First-principles data

Compound & Space group & Case & Method & Remark & Result \\
\hline
orthorhombic Ca₃Tl₂Pb & Cmmm, #65 & - & r2SCAN & - & hyperbolic spectral bandwidth Δ(ħω) 0.00 eV; avg. Im ε_inter for λ from 800 to 2500 nm 40 \\
tetragonal Pd₇AuSe₂ & I4/mmm, #139 & - & r2SCAN & - & Pd 4d contribution to N(EF) in states per eV per Pd atom 0.67; Au 5d contribution to N(EF) in states per eV per Au atom 0.23; Se 4p contribution to N(EF) in states per eV per Se atom 0.83 \\
tetragonal Ni₅GaTe₂ & I4/mmm, #139 & - & r²SCAN+rVV10 & - & zz component of the Ga electric-field-gradient tensor in its principal axis system -1.01 ×10²¹ V/m²; (Vxx − Vyy)/Vzz at the Ga site 0.00; Ga NQCC (absolute value) 4.18 MHz; highest Ga NQR frequency 2.09 MHz; zz component of the Te electric-field-gradient tensor in its principal axis system -12.6 ×10²¹ V/m²; (Vxx − Vyy)/Vzz at the Te site 0.00 \\
monoclinic ordered La₂GeBr₁.₅Cl₀.₅ & Cm, #8 & - & rev-vdW-DF2 & - & cell volume per atom 33 Å3/atom \\
Sc2Mn3Si5 & Ibam & - & r2SCAN & - & plasma energy ħω_p 1.87 eV; vF,rms 2.97 ×10⁵ m/s; ρ0 × λ 44.1 ×10⁻¹⁶ Ω m²; ωp,min 1.12 eV; maximum plasma frequency 2.32 eV; electrical resistivity times electron mean free path (ρ·λ) for transport along the best axis 29.1 ×10⁻¹⁶ Ω m² \\
KAuF6 & R-3m & (10-10) surface, ending in F over 2 F and KAu & r2SCAN & - & shift of the outer F atoms toward the vacuum, relative to the slab midplane 0.01 angstrom \\
half-Heusler GdPdBi & - & - & revPBE+D3 & - & elastic constant C33 142 GPa; elastic constant C44 40.3 GPa; elastic constant C66 40.3 GPa \\
trigonal SrCa₂O₃ & P-3m1, #164 & - & r2SCAN & - & fixed-lattice dE_VBM/dT at 300 K 0.25 meV/K; ZPR_v at fixed lattice constants 228 meV; VB edge energy shift ΔEv at 300 K excluding lattice expansion 258 meV \\
TaSn3Se8 & P2/m & - & rev-vdW-DF2 & - & density of electronic states g(E) within roughly 0.4 eV on either side of the Fermi level 0.259 states/eV per atom \\
monoclinic ScTiPt₂ & C2, #5 & - & r2SCAN & - & magnetic moment per atom 0.0 μB/atom \\
tetragonal CoNiGa₂ & P4/mmm, #123 & - & r2SCAN & - & Ni NQCC (absolute value) 2.46 MHz; highest Ni NQR frequency 1.23 MHz; zz component of the Ga electric-field-gradient tensor in its principal axis system 0.50 ×10²¹ V/m²; (Vxx − Vyy)/Vzz at the Ga site 0.00; Ga NQCC (absolute value) 2.06 MHz; highest Ga NQR frequency 1.03 MHz \\
monoclinic Co₂PS₃ & P2₁, #4 & - & r2SCAN & - & nearest-neighbour spacing d(S–S) 2.12 angstrom; NN P–S separation 2.15 angstrom; NN Co–S separation 2.25 angstrom; NN Co–P separation 2.26 angstrom \\
Na3UNp2S6 & C2/m & - & r2SCAN & - & calculated direct band gap 0.40 eV \\
FeTaSe2 & P21/c & - & r²SCAN+rVV10 & - & N(EF) 0.15 per eV per atom \\
HfCoSi3 & Cmmm & - & r2SCAN & - & N(EF) 0.26 per eV per atom \\
triclinic EuBiVO₅ & P-1, #2 & - & r2SCAN & - & magnitude of the Eu spin magnetic moment with spin-orbit coupling 6.50 Bohr magnetons; magnitude of the V spin magnetic moment with spin-orbit coupling 0.20 Bohr magnetons; total spin moment M_spin with spin–orbit coupling (SOC) 6.96 μB per formula unit \\
trigonal ordered Ba₀.₅Sr₀.₅PdP & P-3m1, #164 & - & r2SCAN & metallic, and in good metals electrons carry most of the heat & κel at 300 K from the Wiedemann–Franz relation 26 W/m-K; Pugh ratio (K/G) 2.25; vl 4.53 km/s; S-wave velocity VS 2.39 km/s; Debye-averaged speed of sound 2.67 km/s; TD 279 K; minimum lattice thermal conductivity κ_min 0.64 W/m-K \\
monoclinic Pb₂TeO₅ & C2/c, #15 & (310) face & r2SCAN & perhaps lowered by a distortion & surface energy 0.5 J/m2 \\
orthorhombic Sr₃ScP₃ & Pnma, #62 & - & r²SCAN+rVV10 & - & root-mean-square displacement of strontium atoms along a at 298 K 0.104 angstrom; root mean square displacement (RMSD) of Sr along the crystallographic b axis at 298 K 0.101 angstrom; Sr c-axis RMS displacement at 298 K 0.103 angstrom; root-mean-square displacement of scandium atoms along a at 298 K 0.093 angstrom; root mean square displacement (RMSD) of Sc along the crystallographic b axis at 298 K 0.089 angstrom; Sc c-axis RMS displacement at 298 K 0.088 angstrom \\
cubic Li₂CdGe & Fm-3m, #225 & - & r2SCAN & - & stiffness coefficient c11 48.3 GPa; stiffness coefficient c12 43.5 GPa; stiffness coefficient c44 45.7 GPa \\
a-Ta₀.₈₂Al₀.₁₈O₂.₃₂ & - & - & r²SCAN with HSE06's shift & a learned potential made the glass & calculated optical band gap (Tauc) 4.668 eV; refractive index at 633 nm 2.043 \\
SbB2O4F & P32 & at 600 K & r2SCAN & - & third-order force as a percentage of the second-order force for classical thermal displacements 16; 100 × τ_4ph⁻¹/τ_total⁻¹ for heat-carrying modes 23; coherence contribution to lattice thermal conductivity in percent 42 \\
monoclinic Ca₂PbSnS₄ & P2/m, #10 & - & r2SCAN & - & NN Ca–S separation 2.85 angstrom; NN Sn–S separation 2.95 angstrom; NN Pb–S separation 2.98 angstrom \\
orthorhombic ZrIrPtNi & Pmmm, #47 & - & HSE06 & - & degree of spin polarisation around EF -43.36 %; highest spin magnetic moment among all atomic sites 0.891 Bohr magnetons; Poisson's ratio (Voigt–Reuss–Hill average) 0.282; longitudinal wave speed cL in a polycrystal 4.955 km/s; transverse wave speed cT in a polycrystalline solid 2.728 km/s; elastic Debye temperature θD 366.4 K \\